Calculations on Cl6 Na1 Rb2 Tl3 (C2/m, monoclinic) with r²SCAN+rVV10 yield a hole mass m_h at 7 degrees from [101] of 1.8 m_e, a hole mass m_h at 6 degrees from [101̄] of 6.4 m_e and a m*_h,b of 6.5 m_e. Calculations on Se6 Sn2 Ti1 (C2/m, monoclinic) with r²SCAN+rVV10 yield a m*_h,b of 0.20 m_e, a hole effective mass m_h* at 23° from [001] of 0.79 m_e and a hole mass m_h at 10 degrees from [101] of 1.7 m_e. With r²SCAN, we obtain for Bi1 Li2 O6 Pa1 (R3̄, rhombohedral) a m_h* (ab plane) of 1.5 m_e and an effective hole mass along the crystallographic c axis of 0.96 m_e. Calculations on Br8 Cs1 Fe2 K1 (P1̄, triclinic) with r²SCAN+U+rVV10 yield an effective mass of holes at 29° to the b-axis of 2.2 m_e, a hole effective mass at 6° from the normal to the bc plane of 4.9 m_e and a hole mass m_h at 4 degrees from [011] of 11 m_e. With r²SCAN, we obtain for O4 Pu1 Y1 (P4/mmm, tetragonal) a m_h* (ab plane) of 3.9 m_e and an effective hole mass along the crystallographic c axis of 2.2 m_e. Calculations on I6 Mn2 Pb1 (C2/m, monoclinic) with r²SCAN+U+rVV10 yield a hole effective mass m_h* at 2° from [001] of 0.60 m_e, a m*_h,b of 1.3 m_e and a hole effective mass at 2° from the normal to the bc plane of 7.6 m_e. Calculations on SZO (R3̄c, rhombohedral) with r²SCAN yield a m_h* (ab plane) of 2.5 m_e and an effective hole mass along the crystallographic c axis of 4.1 m_e. With r²SCAN+rVV10, we obtain for Cu1 Hf1 Rb1 Se3 (P2₁/m, monoclinic) a m*_h,b of 0.35 m_e and a m_h* along [101] of 1.4 m_e. Calculations on La1 Mn1 N3 (P1̄, triclinic) with r²SCAN yield a valence-band hole effective mass at an angle of 25° to a of 1.0 m_e, a hole mass m_h at 18 degrees from [11̄1̄] of 2.5 m_e and a hole mass m_h at 10 degrees from [11̄1] of 8.2 m_e. With r²SCAN+rVV10, we obtain for Bi1 Br6 Yb1 (R3, rhombohedral) a m_h* (ab plane) of 1.9 m_e and an effective hole mass along the crystallographic c axis of 3.9 m_e. Calculations on F6 K1 Pb1 Rb1 (P3̄1c, trigonal) with r²SCAN yield a m_h* (ab plane) of 48 m_e and an effective hole mass along the crystallographic c axis of 15 m_e. With r²SCAN+U, we obtain for Cl1 Fe1 O2 Sr1 (C2/m, monoclinic) a m*_h,b of 17 m_e and an a-axis hole effective mass of 20 m_e.